1. indium vanadium telluride (InVTe3) [#11]: HSE06+D3 cell volume V (10 atoms) 278.0 Å³